DFT results

Within DFT-r2SCAN, Bi1 In5 Sn2 [Pbam, orthorhombic] is found to have a plasma energy ħω_p of 5.10 eV, a Fermi-surface rms average of vF of 8.41 ×10⁵ m/s, a figure of merit ρ0λ of 17.2 ×10⁻¹⁶ Ω m², a minimum unscreened plasma frequency of 3.92 eV, a ħω_p (max) of 5.81 eV and a ρ0λ along the best axis of 14.6 ×10⁻¹⁶ Ω m².
Fm-3m NbN(100) on Pnma YF3(010) was studied in r2SCAN+rVV10 (remark: this method failed a lab check: work of separation), where its interfacial work of separation equals 0.53 J/m².
Ni1 O4 Ti1 Zn1 [Imma, orthorhombic] (at 300 K) was studied in r2SCAN+U, where its a-axis lattice thermal conductivity equals 11 W m⁻¹ K⁻¹, its b-axis lattice thermal conductivity equals 15 W m⁻¹ K⁻¹ and its lattice thermal conductivity along [001] equals 9.4 W m⁻¹ K⁻¹.
Within DFT-r2SCAN, Cl1 H2 Nd1 O2 [P2_1/m, monoclinic] (remark: 4f moments left out) is found to have a magnetization M of 0.00 Bohr magnetons per atom.
Within PET-OMat-S (machine-learned potential), Al1 C1 Ti2 [R3m, rhombohedral] is found to have a volume per atom of 14.0 Å^3/atom.
Within SevenNet-l3i5 (machine-learned potential), Co1 Ir7 [Fm-3m, cubic] is found to have a Voigt–Reuss–Hill shear modulus of 122.8 GPa, an E_VRH of 327.5 GPa, an elastic constant C11 of 425.4 GPa, an elastic constant C12 of 280.0 GPa, an elastic constant C44 of 174.4 GPa and a Hill-averaged Poisson ratio of 0.334.
Within HSE06 + spin-orbit coupling, mobile electrons in Cl1 Li6 O5 P1 [F-43m, cubic] is found to have a Seebeck coefficient at 300 K and a carrier concentration of 1e+18 cm⁻³ of -422 μV K⁻¹, a Seebeck coefficient at 300 K and a carrier concentration of 1e+19 cm⁻³ of -230 μV K⁻¹ and a Seebeck coefficient at 300 K and a carrier concentration of 1e+20 cm⁻³ of -78 μV K⁻¹.
Cu2 Ni3 Zn4 [C2/m, monoclinic] was studied in DFT-r2SCAN, where its elastic stiffness C46 equals -11.3 GPa.